compound, space group, method, result
orthorhombic Fe₃B, -, r2SCAN, cell volume V (Z = 4) 159.0 Å³
ZnSr₂N₂, I4/mmm, rev-vdW-DF2, conventional cell volume (Z = 2) 192.5 Å³
chalcopyrite ZnGeAs2, I-42d, PBE+D3, conventional cell volume (16 atoms) 360.5 Å³
PdTl₂Cl₃Br, Amm2, r2SCAN+SOC, unit cell volume 442.9 Å³; number of atoms in the cell 14
CsCl-type AlNi, -, PBEsol, unit cell volume 23.44 Å³; number of formula units Z 1; volume per atom 11.72 Å³
Cu₄AgNb, F4̄3m, optB88-vdW, conventional cell volume 327.7 Å³; number of atoms in the cell 24
AuCoO₂, P6₃/mmc, r2SCAN, unit cell volume (8 atoms) 87.60 Å³
ordered Si₀.₂₅Ge₀.₇₅C, P4̄3m, MACE-MPA-0+D3(BJ) (machine-learned potential), volume of the conventional unit cell 93.44 Å³; number of atoms in the cell 8